First-principles data

Formula & Symmetry & Functional & Result & experimental value \\
\hline
Sn2TeI2 & R-3m & r²SCAN+rVV10 shifted to the HSE06 gap & refractive index at long wavelengths 3.52; electronic permittivity 12.4; refractive index at 589 nm 4.73; birefringence at long wavelengths 0.192; birefringence at 589 nm 0.227; onset of direct absorption at 1 per μm 1.64 eV & - \\
Li3PaS4 & P2/c & r²SCAN shifted to the HSE06 gap & refractive index at long wavelengths 2.41; electronic permittivity 5.83; refractive index at 589 nm 2.61; birefringence at long wavelengths 0.104; birefringence at 589 nm 0.135; Abbe number 7.7 & - \\
Pt(NH3)4Cl2 & I4/mmm, No. 139 & r²SCAN+rVV10 shifted to the HSE06 gap & refractive index at long wavelengths 1.65; electronic permittivity 2.71; refractive index at 589 nm 1.67; birefringence at long wavelengths 0.006; birefringence at 589 nm 0.013; Abbe number 41 & - \\
KBeCrS3 & Cmcm, No. 63 & r²SCAN shifted to the HSE06 gap & refractive index at long wavelengths 2.38; electronic permittivity 5.67; refractive index at 589 nm 2.65; birefringence at long wavelengths 0.252; birefringence at 589 nm 0.499; onset of direct absorption at 1 per μm 2.45 eV & - \\
C8H7BrO2 & P21 & r²SCAN+rVV10 shifted to the HSE06 gap & refractive index at long wavelengths 1.82; electronic permittivity 3.33; refractive index at 589 nm 1.89; birefringence at long wavelengths 0.411; birefringence at 589 nm 0.486; Abbe number 17 & - \\
low quartz (SiO2) & - & r²SCAN shifted to the HSE06 gap & refractive index at long wavelengths 1.52; electronic permittivity 2.32; refractive index at 589 nm 1.53; birefringence at long wavelengths 0.003; birefringence at 589 nm 0.003; Abbe number 93 & refractive index = 1.547 (quartz, at 589 nm, mean over directions), electronic permittivity = 2.4 (α-quartz), size of the birefringence = 0.009 (quartz, approximate value) \\
Na3Sc3PaSe8 & R-3m & r²SCAN+rVV10 shifted to the HSE06 gap & refractive index at long wavelengths 2.43; electronic permittivity 5.91; refractive index at 589 nm 2.39; birefringence at long wavelengths 0.251; birefringence at 589 nm 0.131; onset of direct absorption at 1 per μm 1.64 eV & - \\
Al3BC3 & P63cm, No. 185 & r²SCAN shifted to the HSE06 gap & refractive index at long wavelengths 2.44; electronic permittivity 5.97; refractive index at 589 nm 2.55; birefringence at long wavelengths 0.475; birefringence at 589 nm 0.564; Abbe number 18 & - \\
Li4Ni3SnO8 & C2/m, No. 12 & r²SCAN+U shifted to the HSE06 gap & refractive index at long wavelengths 2.27; electronic permittivity 5.15; refractive index at 589 nm 2.72; birefringence at long wavelengths 0.248; birefringence at 589 nm 0.390; onset of direct absorption at 1 per μm 2.02 eV & - \\
TlSrIO6 & P312 & r²SCAN shifted to the HSE06 gap & refractive index at long wavelengths 1.87; electronic permittivity 3.51; refractive index at 589 nm 1.92; birefringence at long wavelengths 0.089; birefringence at 589 nm 0.097; Abbe number 29 & - \\
SrVO(PO4) & C2/c, No. 15 & r²SCAN+U shifted to the HSE06 gap & refractive index at long wavelengths 2.09; electronic permittivity 4.37; refractive index at 589 nm 2.48; birefringence at long wavelengths 0.971; birefringence at 589 nm 1.787; onset of direct absorption at 1 per μm 2.66 eV & - \\
KLiCdSe2 & P3m1 & r²SCAN+rVV10 shifted to the HSE06 gap & refractive index at long wavelengths 2.19; electronic permittivity 4.78; refractive index at 589 nm 2.39; birefringence at long wavelengths 0.016; birefringence at 589 nm 0.072; onset of direct absorption at 1 per μm 2.16 eV & - \\